DFT results

- monoclinic C₈H₁₀Cl₂O₄Pb₂ (space group P2₁/c, No. 14): r2SCAN+rVV10 mean Bader charge (Pb) 1.45 e, mean Bader charge (H) 0.02 e, mean Bader charge (C) 0.43 e, mean Bader charge (O) -1.29 e, mean Bader charge (Cl) -0.68 e
- Sm2O2(CN2) (space group P-3m1): DFT (r2SCAN) electron mass (in the ab plane) 0.71 m_e, electron mass (along c) 1.5 m_e
- Li3BrICl (space group Cc): r2SCAN+D3(BJ) electron effective mass 0.42 electron masses
- orthorhombic Ca₁₁AlBi₉ (space group Iba2, No. 45): r2SCAN+rVV10 electrons per atom (filled shells, Al 3p) 2.1, electrons per atom (filled shells, Bi 6s) 1.8, band centre from the valence band top (filled shells, Bi 6s) -10.42 eV, electrons per atom (filled shells, Bi 6p) 4.6, band centre from the valence band top (filled shells, Bi 6p) -1.84 eV
- tetragonal Ta₂AuZn (space group P4mm, No. 99): DFT (r2SCAN) width of hyperbolic range 0.00 eV, mean interband ε2 from 800 to 2500 nm 39
- Zr2CoCu (space group Fm-3m): DFT (r2SCAN) formation energy -0.2 eV per atom
- monoclinic Hf₂VTe₆ (space group C2/m, No. 12): r2SCAN+rVV10 calculated band gap 0.0 eV
- cubic Sr₂MgIrO₆ (space group Fm3̄m, No. 225): DFT (r2SCAN) density 6.60 g/cm³